crystal & space group & functional & log moment slope with log volume & hydrostatic bulk modulus [GPa] \\
\hline
Pt4Cu3O12 & No. 204 & r2SCAN meta-GGA & 1.42 & 229 \\
Pt2NiFe3 & No. 12 & r2SCAN meta-GGA & 0.45 & 203 \\